orthorhombic InGa2P2As (No. 25) was studied in GFN1-xTB (tight binding), where its cell volume V (Z = 2) equals 284.2 Å³.

La8Sb3As2S3 (C2/m) was studied in HSE06 hybrid DFT, where its cell volume V (Z = 2) equals 960.8 Å³.